DFT results

r²SCAN predicts that chalcopyrite CuAlSe2 (I-42d) has an average on-site IFC (Cu) of 61 N/m, an average on-site IFC (Al) of 168 N/m and an average on-site IFC (Se) of 151 N/m.
HSE06 predicts that CrRh2Te4 (C2/m) (remark: doubtful: it includes the strain energy of another functional's geometry) has a formation energy per atom of -0.55 eV/atom.
HSE06+SOC predicts that the junction between Hg0.5Mg0.5S0.0625Se0.9375 and ZnTe, pseudomorphic on GaSb(001) has a conduction band step from the first layer to the second layer of 1.425 eV, a valence band step from the second layer to the first layer of -0.832 eV, a computed band gap of the first layer of 1.366 eV and a computed band gap of the second layer of 1.959 eV.
r2SCAN+rVV10 with HSE06 band edges predicts that the InOBr/CdI2 vdW heterojunction has a conduction band step from the bottom layer to the top layer of -0.777 eV.
r²SCAN predicts that SmNiSb2 (P4/nmm) has a color coordinate L* of 72, an a* (CIELAB colour) of 3, a CIELAB b* (+ yellow, − blue) of -7 and a chroma C* of 8.
r²SCAN predicts that Ca2Au3Sb (Pmm2) has a daylight transmission at 10 nm thickness of 37 %, a spectral width of the indefinite-permittivity range of 0.00 eV and a ⟨ε_2^inter⟩ (800–2500 nm) of 11.
r²SCAN gives the 151Eu Mössbauer spectrum of EuC6 (P63/mmc) a Eu isomer shift relative to EuF3 of -11.7 mm/s, a Eu quadrupole coupling constant of -24.18 mm/s, a main component V_zz of the EFG tensor at Eu of -19.2 ×10²¹ V/m² and a η of the EFG at Eu of 0.00.
HSE06 predicts that NaCuIn2Se4 (Fmm2, No. 42) has a median energy of optical transitions of 5.251 eV.
r2SCAN+U predicts that MgCoFe4O8 (R3m, No. 160) (evaluated at temperature T = 600 K) has a cutoff frequency for 50% of the phonon heat transport in 100 nm grains of 91 cm⁻¹ and a cutoff frequency for 90% of the phonon heat transport in 100 nm grains of 243 cm⁻¹.
r²SCAN gives CuBC4N4(110) (P-43m, No. 215) (N termination above C) an out-of-plane displacement of outer nitrogen atoms (positive away from the slab centre) of -0.13 angstrom.
r²SCAN gives D019 TiAl3 a reflectance at 450 nm of 53 %, a reflectance at 550 nm of 51 %, a reflectance at 633 nm of 54 % and a reflectance at 650 nm of 55 %.
r²SCAN gives Sr6HoSc(BO3)6 (R-3, No. 148) a maximum polar LO phonon wavenumber of 1355 cm⁻¹.
r²SCAN gives CaMgPtSn (Cmc21) a N(E_F) with SOC of 0.37 per eV per atom.
r²SCAN predicts that Dy2AlGe2 (P4/mbm, No. 127) has an average Bader volume of Dy of 17.6 Å3, an average Bader volume of Al of 17.2 Å3 and an average Bader volume of Ge of 25.9 Å3.
r²SCAN gives Al5P2As3 (I-4m2) (+2% biaxial strain in the (110) plane) a cell volume per atom of 22.4 A^3/atom.
PBEsol predicts that TiGe (Pnma, No. 62) has a formation energy per atom of -0.67 eV/atom.
r²SCAN gives Sb-121 Mossbauer data on SrNi4Sb12 (Im-3, No. 204) a Sb isomer shift relative to InSb of -1.73 mm/s, a Sb quadrupole coupling constant of 3.77 mm/s, a main component V_zz of the EFG tensor at Sb of -8.60 ×10²¹ V/m² and a η of the EFG at Sb of 0.57.
r²SCAN predicts that calcite-type AlBO3 (R-3c, No. 167) has an rms vibrational amplitude of aluminum in the c direction at 298 K of 0.056 angstrom, a root mean square atomic displacement (Al, ⊥ c, 298 K) of 0.054 angstrom, an rms vibrational amplitude of boron in the c direction at 298 K of 0.066 angstrom, a root mean square atomic displacement (B, ⊥ c, 298 K) of 0.054 angstrom, an rms vibrational amplitude of oxygen in the c direction at 298 K of 0.066 angstrom and a root mean square atomic displacement (O, ⊥ c, 298 K) of 0.055 angstrom.
r²SCAN gives Fe13Ge3 (Pm-3m) a zero-point lattice expansion ΔV/V of 0.59 % of volume, a volume V at room temperature of 12.20 A^3/atom, a density ρ at room temperature of 8.03 g/cc, a static bulk modulus of 154 GPa, a B(0 K) of 152 GPa and a B(300 K) of 149 GPa.
HSEsol predicts that CuAlTeSe (Cc, No. 9) has a computed min. direct gap of 2.21 eV, a density of 5.16 g/cc and a formation energy with respect to competing phases of 15 meV/atom.
r²SCAN predicts that Sc3RhGaAl2Sn2 (Amm2, No. 38) has a Sc 3d partial density of states at the Fermi level per eV per Sc atom of 0.55, a Rh 4d partial density of states at the Fermi level per eV per Rh atom of 0.22, a Ga 4s partial density of states at the Fermi level per eV per Ga atom of 0.025, a Ga 4p partial density of states at the Fermi level per eV per Ga atom of 0.14, an Al 3p partial density of states at the Fermi level per eV per Al atom of 0.13 and a Sn 5s partial density of states at the Fermi level per eV per Sn atom of 0.009.
r2SCAN+rVV10 gives CuBr(110) (F-43m) on top of AlInP2(100) (P-4m2) [zincblende (110)], fit 3 a work of separation of 0.91 J m-2, a minimum atom–atom separation across the interface of 2.15 angstrom and an interface dipole barrier of -0.55 eV.
r2SCAN+rVV10 shifted to the HSE06 gap gives Zn2RuCl8 (P-1, No. 2) a refractive index at 589 nm for light polarized along a of 0.35, a refractive index for 589 nm light polarised at an angle of 3° to the b-axis of 2.20 and a refractive index n for 589 nm light polarised normal to (001) of 2.28.
r²SCAN predicts that Hf4Mo4B16H (P3m1, No. 156) has a formation energy per atom of -0.55 eV/atom.